{"compound": "CoPtIrO6", "space_group": "#163", "system": "temperature: 300 K", "method": "r2SCAN+U", "lattice thermal conductivity [W/m·K]": 10, "isotopically pure lattice thermal conductivity [W/m·K]": 10, "κL at 100 nm grain size [W/m·K]": 7.2, "lattice component of thermal diffusivity [mm²/s]": 3.7, "ρc_v [MJ/(m³ K)]": 2.83, "heat-capacity-weighted anharmonic phonon linewidth as a percentage of frequency": 0.95}
{"compound": "TiFeRhGa", "space_group": "#216", "system": "temperature: 300 K", "method": "r2SCAN meta-GGA", "lattice thermal conductivity [W/m·K]": 20, "isotopically pure lattice thermal conductivity [W/m·K]": 22, "κL at 100 nm grain size [W/m·K]": 14, "lattice component of thermal diffusivity [mm²/s]": 7.1, "ρc_v [MJ/(m³ K)]": 2.89, "heat-capacity-weighted anharmonic phonon linewidth as a percentage of frequency": 0.32}
{"compound": "Ba3YIrO6", "space_group": "R-3c", "system": "at 300 K", "method": "r2SCAN meta-GGA", "phonon thermal conductivity along the a axis [W/m·K]": 4.6, "lattice thermal conductivity along the b axis [W/m·K]": 4.6, "lattice part of the thermal conductivity along c [W/m·K]": 8.5}
{"compound": "Ba3NiNb2O9", "space_group": "P-3m1", "system": "at 600 K", "method": "r2SCAN+U", "phonon thermal conductivity along the a axis [W/m·K]": 2.9, "lattice thermal conductivity along the b axis [W/m·K]": 2.9, "lattice part of the thermal conductivity along c [W/m·K]": 2.6}
{"compound": "Zn4MnSe5", "space_group": "R3m", "system": "at 300 K", "method": "r2SCAN meta-GGA", "phonon thermal conductivity along the a axis [W/m·K]": 13, "lattice thermal conductivity along the b axis [W/m·K]": 13, "lattice part of the thermal conductivity along c [W/m·K]": 9.4}
{"compound": "Sc2Te3", "space_group": "#12", "system": "temperature: 300 K", "method": "r2SCAN+rVV10", "phonon thermal conductivity along the a axis [W/m·K]": 4.3, "lattice thermal conductivity along the b axis [W/m·K]": 3.7, "lattice part of the thermal conductivity along c [W/m·K]": 3.4}
{"compound": "BaCaZnSb2", "space_group": "#36", "system": "temperature: 600 K", "method": "r2SCAN+rVV10", "phonon thermal conductivity along the a axis [W/m·K]": 1.3, "lattice thermal conductivity along the b axis [W/m·K]": 0.92, "lattice part of the thermal conductivity along c [W/m·K]": 0.77}
{"compound": "FeGa", "space_group": "#166", "system": "temperature: 300 K", "method": "r2SCAN meta-GGA", "remark": "metallic, and in good metals electrons carry most of the heat; the lattice part leaves out scattering by electrons, so may be too high", "phonon thermal conductivity along the a axis [W/m·K]": 2.3, "lattice thermal conductivity along the b axis [W/m·K]": 2.3, "lattice part of the thermal conductivity along c [W/m·K]": 3.0}
{"compound": "KBS2O8", "space_group": "#130", "system": "temperature: 300 K", "method": "r2SCAN meta-GGA", "lattice thermal conductivity [W/m·K]": 1.9, "isotopically pure lattice thermal conductivity [W/m·K]": 2.0, "κL at 100 nm grain size [W/m·K]": 1.6, "lattice component of thermal diffusivity [mm²/s]": 0.99, "ρc_v [MJ/(m³ K)]": 1.97, "heat-capacity-weighted anharmonic phonon linewidth as a percentage of frequency": 2.6}
{"compound": "MgZrPd2Sb2", "space_group": "#122", "system": "temperature: 600 K", "method": "r2SCAN meta-GGA", "phonon thermal conductivity along the a axis [W/m·K]": 3.9, "lattice thermal conductivity along the b axis [W/m·K]": 3.9, "lattice part of the thermal conductivity along c [W/m·K]": 3.9}
{"compound": "YBi2FeO6", "space_group": "#146", "system": "temperature: 300 K", "method": "r2SCAN+U", "phonon thermal conductivity along the a axis [W/m·K]": 1.9, "lattice thermal conductivity along the b axis [W/m·K]": 1.9, "lattice part of the thermal conductivity along c [W/m·K]": 1.7}
{"compound": "ordered In0.125Ga0.875N", "space_group": "#8", "system": "temperature: 600 K", "method": "r2SCAN meta-GGA", "lattice thermal conductivity [W/m·K]": 40, "isotopically pure lattice thermal conductivity [W/m·K]": 42, "κL at 100 nm grain size [W/m·K]": 17, "lattice component of thermal diffusivity [mm²/s]": 13, "ρc_v [MJ/(m³ K)]": 3.17, "heat-capacity-weighted anharmonic phonon linewidth as a percentage of frequency": 0.57}
{"compound": "CuPtGaO4", "space_group": "#74", "system": "temperature: 300 K", "method": "r2SCAN meta-GGA", "lattice thermal conductivity [W/m·K]": 7.3, "isotopically pure lattice thermal conductivity [W/m·K]": 7.3, "κL at 100 nm grain size [W/m·K]": 4.6, "lattice component of thermal diffusivity [mm²/s]": 2.5, "ρc_v [MJ/(m³ K)]": 2.90, "heat-capacity-weighted anharmonic phonon linewidth as a percentage of frequency": 2.3}
{"compound": "AgCuAl2O4", "space_group": "P-6m2", "system": "at 300 K", "method": "r2SCAN meta-GGA", "lattice thermal conductivity [W/m·K]": 40, "isotopically pure lattice thermal conductivity [W/m·K]": 41, "κL at 100 nm grain size [W/m·K]": 25, "lattice component of thermal diffusivity [mm²/s]": 14, "ρc_v [MJ/(m³ K)]": 2.85, "heat-capacity-weighted anharmonic phonon linewidth as a percentage of frequency": 1.1}
{"compound": "RbYO2", "space_group": "#166", "system": "temperature: 600 K", "method": "r2SCAN meta-GGA", "lattice thermal conductivity [W/m·K]": 3.5, "isotopically pure lattice thermal conductivity [W/m·K]": 3.5, "κL at 100 nm grain size [W/m·K]": 3.0, "lattice component of thermal diffusivity [mm²/s]": 1.5, "ρc_v [MJ/(m³ K)]": 2.34, "heat-capacity-weighted anharmonic phonon linewidth as a percentage of frequency": 4.1}
{"compound": "NaCuO2", "space_group": "#12", "system": "temperature: 300 K", "method": "r2SCAN meta-GGA", "phonon thermal conductivity along the a axis [W/m·K]": 6.2, "lattice thermal conductivity along the b axis [W/m·K]": 41, "lattice part of the thermal conductivity along c [W/m·K]": 7.3}
{"compound": "CuPt2F12", "space_group": "#2", "system": "temperature: 300 K", "method": "r2SCAN+rVV10", "phonon thermal conductivity along the a axis [W/m·K]": 2.3, "lattice thermal conductivity along the b axis [W/m·K]": 2.8, "lattice part of the thermal conductivity along c [W/m·K]": 1.4}
{"compound": "Li3SbO4", "space_group": "P2/c", "system": "at 300 K", "method": "r2SCAN meta-GGA", "phonon thermal conductivity along the a axis [W/m·K]": 4.0, "lattice thermal conductivity along the b axis [W/m·K]": 4.2, "lattice part of the thermal conductivity along c [W/m·K]": 5.3}
{"compound": "BaSr2CrO5", "space_group": "#140", "system": "temperature: 300 K", "method": "r2SCAN+U", "phonon thermal conductivity along the a axis [W/m·K]": 1.8, "lattice thermal conductivity along the b axis [W/m·K]": 1.8, "lattice part of the thermal conductivity along c [W/m·K]": 1.7}
{"compound": "Cs2SeBr4Cl2", "space_group": "#139", "system": "temperature: 300 K", "method": "r2SCAN+rVV10", "phonon thermal conductivity along the a axis [W/m·K]": 0.58, "lattice thermal conductivity along the b axis [W/m·K]": 0.58, "lattice part of the thermal conductivity along c [W/m·K]": 0.82}
{"compound": "TlSr2NbO6", "space_group": "#14", "system": "temperature: 300 K", "method": "r2SCAN meta-GGA", "lattice thermal conductivity [W/m·K]": 2.7, "isotopically pure lattice thermal conductivity [W/m·K]": 2.7, "κL at 100 nm grain size [W/m·K]": 2.1, "lattice component of thermal diffusivity [mm²/s]": 1.1, "ρc_v [MJ/(m³ K)]": 2.47, "heat-capacity-weighted anharmonic phonon linewidth as a percentage of frequency": 4.1}
{"compound": "monoclinic ScOF", "space_group": "#14", "system": "temperature: 600 K", "method": "r2SCAN meta-GGA", "phonon thermal conductivity along the a axis [W/m·K]": 3.3, "lattice thermal conductivity along the b axis [W/m·K]": 4.4, "lattice part of the thermal conductivity along c [W/m·K]": 5.0}
{"compound": "NaScGe2O6", "space_group": "C2/c", "system": "at 600 K", "method": "r2SCAN meta-GGA", "phonon thermal conductivity along the a axis [W/m·K]": 1.5, "lattice thermal conductivity along the b axis [W/m·K]": 1.7, "lattice part of the thermal conductivity along c [W/m·K]": 2.3}
{"compound": "TlAs2O6", "space_group": "#162", "system": "temperature: 300 K", "method": "r2SCAN meta-GGA", "lattice thermal conductivity [W/m·K]": 5.7, "isotopically pure lattice thermal conductivity [W/m·K]": 5.7, "κL at 100 nm grain size [W/m·K]": 4.8, "lattice component of thermal diffusivity [mm²/s]": 2.5, "ρc_v [MJ/(m³ K)]": 2.31, "heat-capacity-weighted anharmonic phonon linewidth as a percentage of frequency": 1.5}